Crystal, Symmetry, Case, Method, Result
CsNaAc2O4, P3m1, -, G₀W₀@r²SCAN, lowest direct r2SCAN+G0W0 bandgap 5.17 eV; lowest direct bandgap relative to the fundamental bandgap (one-shot GW from r2SCAN) 0.10 eV
KAlSe₂, I4/mcm, -, G₀W₀@r²SCAN, lowest direct r2SCAN+G0W0 bandgap 4.82 eV; lowest direct bandgap relative to the fundamental bandgap (one-shot GW from r2SCAN) 0.03 eV
ZnWN₂, R3m, start: r²SCAN, G₀W₀@r²SCAN, lowest direct r2SCAN+G0W0 bandgap 2.31 eV
NaAlP₂S₆, Fdd2, -, G₀W₀@r²SCAN, lowest direct r2SCAN+G0W0 bandgap 4.59 eV; lowest direct bandgap relative to the fundamental bandgap (one-shot GW from r2SCAN) 0.06 eV
alpha-Li₃N, -, start: r²SCAN, G₀W₀@r²SCAN, lowest direct r2SCAN+G0W0 bandgap 2.51 eV; lowest direct bandgap relative to the fundamental bandgap (one-shot GW from r2SCAN) 0.20 eV
Ba₂AlTaO₆, Fm3̄m, -, G₀W₀@r²SCAN, lowest direct r2SCAN+G0W0 bandgap 5.71 eV; lowest direct bandgap relative to the fundamental bandgap (one-shot GW from r2SCAN) 0.00 eV
SrBON, P2₁/c, -, G₀W₀@r²SCAN, lowest direct r2SCAN+G0W0 bandgap 5.61 eV; lowest direct bandgap relative to the fundamental bandgap (one-shot GW from r2SCAN) 0.00 eV
melilite-type Sr₂MgGe₂O₇, -, -, G₀W₀@r²SCAN, lowest direct r2SCAN+G0W0 bandgap 6.76 eV; lowest direct bandgap relative to the fundamental bandgap (one-shot GW from r2SCAN) 0.11 eV
Y₂ZnN₂S, R3̄m, -, G₀W₀@r²SCAN, lowest direct r2SCAN+G0W0 bandgap 3.70 eV; lowest direct bandgap relative to the fundamental bandgap (one-shot GW from r2SCAN) 0.29 eV
LiMgAs, F4̄3m, start: r²SCAN, G₀W₀@r²SCAN, lowest direct r2SCAN+G0W0 bandgap 3.09 eV; lowest direct bandgap relative to the fundamental bandgap (one-shot GW from r2SCAN) 0.55 eV
Ac₂O₃, P3̄m1, -, G₀W₀@r²SCAN, lowest direct r2SCAN+G0W0 bandgap 5.50 eV; lowest direct bandgap relative to the fundamental bandgap (one-shot GW from r2SCAN) 0.26 eV
Li₂SnSiS₄, I4̄2m, start: r²SCAN, G₀W₀@r²SCAN, lowest direct r2SCAN+G0W0 bandgap 2.92 eV; lowest direct bandgap relative to the fundamental bandgap (one-shot GW from r2SCAN) 0.03 eV